Simulation summary

[rSCAN] VInF3 (Pm-3m): largest spin moment on one atom = 2.583 μB
[HSE06, corrected for spin-orbit coupling] rhenium tetraboride (ReB4) (P63/mmc): formation energy = -0.20 eV per atom
[r²SCAN] ThOs2P2 (Pnma), temperature: 300: lattice thermal conductivity along c at 300 K by the Boltzmann equation in r2SCAN = 8.53 W/(m K)
[r²SCAN] La3Ta2N6 (I4/mmm), La 3d core electrons, reference: fcc lanthanum, in space group 225: initial state part of the shift = -0.26 eV
[r²SCAN] SrZn2Sn2 (C2/m): calculated band gap with spin-orbit coupling = 0.00 eV
[r²SCAN] PtIn6Ga2O8 (Fm-3m), at 300 K: lattice thermal conductivity = 12 W/(m K), isotopically pure lattice thermal conductivity = 12 W/(m K), lattice thermal conductivity in 100 nm grains = 5.1 W/(m K), lattice thermal diffusivity = 4.9 mm²/s, isochoric heat capacity = 2.34 MJ/(m³ K), heat capacity weighted anharmonic linewidth percent of frequency = 2.1
[r2SCAN + spin-orbit coupling] TiVCrFe (P4mm): orbital moments (spins along c, V) = -0.019 μB, orbital moments (spins along a, V) = -0.020 μB
[r2SCAN+rVV10] TlSrGeCl5 (C2/c): energy above hull = 103 meV/atom, cohesive energy = 3.55 eV/atom, density = 3.60 g/cm³, formation energy with spin-orbit coupling = -1.661 eV/atom
[r²SCAN] Hf2VPt (P4/mmm): permittivity at 633 nm (ε1) = 2.8, permittivity at 633 nm (ε2) = 22
[HSE] ZnP2S6 (C2/c), S on Zn's site: transition level above valence band (0/-1) = 1.98 eV, transition level below conduction band (0/-1) = 1.06 eV, transition level above valence band (-1/-2) = 2.24 eV, transition level below conduction band (-1/-2) = 0.80 eV
[PET-OMAD-S (machine-learned potential)] BaPdSi2 (R-3m): bulk modulus = 69 GPa
[r2SCAN+U] MgMn2GaO6 (P1), at 300 kelvin: lattice thermal conductivity = 11 W/(m K), isotopically pure lattice thermal conductivity = 11 W/(m K), lattice thermal conductivity in 100 nm grains = 6.6 W/(m K), lattice thermal diffusivity = 3.4 mm²/s, isochoric heat capacity = 3.15 MJ/(m³ K), heat capacity weighted anharmonic linewidth percent of frequency = 1.5
[r2SCAN+rVV10] scandium monotelluride (ScTe) (P-6m2): states at Fermi level with spin-orbit coupling = 0.32 per eV per atom
[r2SCAN with HSE06 band edges] IGZO (ZnInGaO4) (R3m), V_In: unpaired electrons (charge +3) = 0.00, unpaired electrons (charge +2) = 1, unpaired electrons (charge +1) = 2, unpaired electrons (charge -1) = 0.00, unpaired electrons (charge -2) = 1, unpaired electrons (charge -3) = 0.00
[r²SCAN] K3Cu8Te2S4 (C2/m): elastic constant (C44) = 18.5 GPa, elastic constant (C55) = 19.8 GPa, elastic constant (C66) = 18.1 GPa, elastic constant (C15) = 6.5 GPa, elastic constant (C25) = 4.6 GPa, elastic constant (C35) = 5.4 GPa
[r2SCAN+U+rVV10] C10H26Cu3N4O20 (P-1): energy above hull = 123 meV/atom, density = 2.11 g/cm³
[r²SCAN] molybdenum diarsenide (MoAs2) (C2/m), +4.5% [001]/[010] shear strain: lowest optical phonon at the zone centre (negative if imaginary) = 132.5 cm⁻¹
[r²SCAN] wurtz-kesterite Li2ZnSnS4: highest mode slope = 15.2 cm-1/GPa, highest mode Gruneisen parameter = 1.63, least Gruneisen parameter of modes from 50 cm-1 = -0.8, bulk modulus = 42 GPa
[r²SCAN] HfTa6TeO20 (P-4m2), (112) surface: surface ionization energy = 7.00 eV
[r²SCAN] NbTaV (Imma), +4.5% [100]/[001] shear strain: mean distance to the nearest neighbour = 2.701 Å, shortest distance from Nb to its first shell of neighbours = 2.975 Å, longest distance from Nb to its first shell of neighbours = 3.263 Å
[r²SCAN] Ho3Al2 (P42/mnm), (100) face, 2 Al termination above Ho: work function = 3.46 eV
[r²SCAN] Y5SiS4 (I4/m): reflectance (450 nm) = 25 %, reflectance (550 nm) = 24 %, reflectance (633 nm) = 17 %, reflectance (650 nm) = 16 %
[r2SCAN+U] CuFe5O8 (F-43m): mean Bader basin volume (Cu) = 11.9 Å³, mean Bader basin volume (Fe) = 8.0 Å³, mean Bader basin volume (O) = 12.2 Å³
[r²SCAN] LaNdS2F2 (P4mm): distance to the next valence band = 0.00 eV